DFT results

formula & symmetry & system & method & lattice thermal conductivity within one 100 nm grain (a) [W/(m K)] & lattice thermal conductivity within one 100 nm grain (b) [W/(m K)] & lattice thermal conductivity within one 100 nm grain (c) [W/(m K)] \\
\hline
monoclinic NiGeSe$_3$ & C2/m, monoclinic & temperature: 300 K & r²SCAN+rVV10 & 0.65 & 15 & 0.69 \\
rhombohedral Cu$_3$TaSe$_3$S & R3m, rhombohedral & temperature: 600 K & r²SCAN & 1.6 & 1.6 & 1.5 \\